Computed values

Calculations on V₆W₂Al in C2/m with r²SCAN yield a conventional cell volume (18 atoms) of 253.3 Å³.
With r²SCAN, we obtain for theta-TaN in P6̄m2 a cell volume V (Z = 1) of 21.54 Å³.
With r²SCAN, we obtain for TaNi₆Zn in P4/mmm a unit cell volume of 91.68 Å³ and a number of formula units Z of 1.
With r²SCAN+rVV10, we obtain for Cs3In6Sb2As4 in Immm a cell volume (Z = 2) of 988.5 Å³.
With PBEsol, we obtain for AuAgGe₄P₄ in P2/c a unit cell volume (20 atoms) of 378.9 Å³ and a volume per atom of 18.94 Å³.
Calculations on FeTa₂O₆ in C2/m with PBEsol yield a conventional cell volume of 218.6 Å³ and a number of formula units Z of 2.
With r²SCAN, we obtain for SrPd₄CuSn₂ in R3̄m a unit cell volume (hexagonal axes, Z = 3) of 469.0 Å³.
With r²SCAN, we obtain for ordered Sn₀.₈Ge₀.₂Te in R3̄m a unit cell volume (hexagonal axes) of 933.9 Å³, a number of atoms in the cell of 30 and a volume per atom of 31.13 Å³.
With r²SCAN, we obtain for Ca₃La₂Zn₅Se₄ in R3̄m a unit-cell volume (hexagonal axes, 42 atoms) of 982.0 Å³.
With r²SCAN+rVV10, we obtain for Cu₂Ag₇AuAlO₂ in P3m1 a volume of the unit cell (Z = 1) of 186.9 Å³.
With PBEsol, we obtain for ScPd₂Ag in P4/mmm a unit cell volume of 63.32 Å³, a number of atoms in the cell of 4 and a volume per atom of 15.83 Å³.
With PBEsol, we obtain for Y₄AlP₅ in I4/m a cell volume V (Z = 2) of 419.8 Å³ and a volume per atom of 20.99 Å³.